Calculated properties

Fr3P [P63/mmc] by r²SCAN+rVV10 -> energy of formation -0.25 eV/atom
MoV2C2 [R-3m] by HSE06 -> energy of formation -0.38 eV/atom
VRuP2 [Pmc21] by r2SCAN -> energy of formation -0.73 eV/atom
ordered Zr0.75Ti0.25GeO3 [Pm] by HSE06 -> energy of formation -2.44 eV/atom
AlSe [Fm-3m] by PBEsol -> energy of formation -0.46 eV/atom
Cs4(CN)Br3 [R3m] by r2SCAN -> energy of formation -1.47 eV/atom
Hf2PtGe [P21/m] by PBEsol -> energy of formation -0.89 eV/atom
La2RuRhP2O2 [P-4m2] by r2SCAN -> energy of formation -2.29 eV/atom